With PET-MAD-S 1.6 (machine-learned potential), we obtain for PdNiSi<sub>2</sub> (Pmn2<sub>1</sub>) a volume of the conventional unit cell (Z = 2) of 107.5 Å³.
Calculations on NaBaSF (P4/nmm) with r2SCAN+D3(BJ)-ATM yield a volume of the conventional unit cell of 177.9 Å³ and a number of atoms in the cell of 8.
With r2SCAN, we obtain for Pt<sub>4</sub>Ge (Cmcm) a volume of the conventional unit cell (Z = 4) of 313.2 Å³.
Calculations on Si<sub>2</sub>GeC (P-4m2) with PBEsol yield a volume of the conventional unit cell (Z = 1) of 60.73 Å³ and a volume per atom of 15.18 Å³.
Calculations on Mg2Hf5B8 (P-3m1) with r2SCAN yield a volume of the conventional unit cell (15 atoms) of 185.5 Å³.
With HSE06, we obtain for Li<sub>2</sub>FeP<sub>4</sub>O<sub>12</sub> (Pnma) a volume of the conventional unit cell (76 atoms) of 902.9 Å³ and a volume per atom of 11.88 Å³.
Calculations on InGaAsP (I2<sub>1</sub>2<sub>1</sub>2<sub>1</sub>) with WC yield a volume of the conventional unit cell (16 atoms) of 385.0 Å³.
With HSE06, we obtain for SnGe<sub>2</sub>C<sub>4</sub>Si (I-4) a volume of the conventional unit cell of 197.1 Å³, a number of formula units Z of 2 and a volume per atom of 12.32 Å³.
Calculations on NdAuAl (P63/mmc) with MACE-MPA-0 (machine-learned potential) yield a volume of the conventional unit cell (Z = 2) of 136.5 Å³.
Calculations on HfNi<sub>4</sub>Au (F-43m) with LDA yield a volume of the conventional unit cell (Z = 4) of 295.0 Å³ and a volume per atom of 12.29 Å³.
With PET-OMat-S (machine-learned potential), we obtain for Mn<sub>2</sub>FeAs (F-43m) a volume of the conventional unit cell (Z = 4) of 186.8 Å³.
Calculations on Ba<sub>2</sub>Ca<sub>12</sub>Ga<sub>7</sub> (P-6) with r2SCAN yield a volume of the conventional unit cell (21 atoms) of 674.3 Å³ and a volume per atom of 32.11 Å³.
With TPSS, we obtain for carborundum (Cm) a volume of the conventional unit cell (Z = 10) of 211.9 Å³ and a volume per atom of 10.60 Å³.
Calculations on EuAu<sub>2</sub>In<sub>4</sub> (Pnma) with r2SCAN yield a volume of the conventional unit cell of 653.8 Å³ and a number of formula units Z of 4.
With r2SCAN+rVV10, we obtain for C21H13CdNO4 (P-1) a volume of the conventional unit cell of 812.0 Å³, a number of formula units Z of 2 and a volume per atom of 10.15 Å³.
Calculations on HfIrAs (Pnma) with r2SCAN yield a volume of the conventional unit cell of 196.0 Å³ and a number of formula units Z of 4.
Calculations on Ti<sub>4</sub>Ru<sub>7</sub>Sb<sub>6</sub> (Im-3m) with r2SCAN yield a volume of the conventional unit cell (34 atoms) of 587.2 Å³.
With r2SCAN+rVV10, we obtain for Ta<sub>4</sub>Fe<sub>4</sub>Si<sub>7</sub> (I4/mmm) a volume of the conventional unit cell of 778.8 Å³, a number of formula units Z of 4 and a volume per atom of 12.98 Å³.
With MACE-MPA-0 (machine-learned potential), we obtain for Sc<sub>4</sub>InGaN<sub>6</sub> (Pm) a volume of the conventional unit cell of 136.9 Å³ and a number of atoms in the cell of 12.
Calculations on YAuOTe (Cmme) with PBEsol yield a volume of the conventional unit cell of 324.2 Å³ and a number of formula units Z of 4.
With r2SCAN+rVV10, we obtain for Bi<sub>2</sub>ScSbTe<sub>6</sub> (Pm) a volume of the conventional unit cell (10 atoms) of 333.7 Å³.
Calculations on KBeAs (P6<sub>3</sub>/mmc) with r2SCAN+rVV10 yield a volume of the conventional unit cell of 134.0 Å³, a number of atoms in the cell of 6 and a volume per atom of 22.34 Å³.
With LDA, we obtain for NbHfK2O6 (No. 225) a volume of the conventional unit cell of 518.7 Å³, a number of formula units Z of 4 and a volume per atom of 12.97 Å³.
Calculations on Y3SiS2 (Immm) with r2SCAN yield a volume of the conventional unit cell of 271.4 Å³ and a number of atoms in the cell of 12.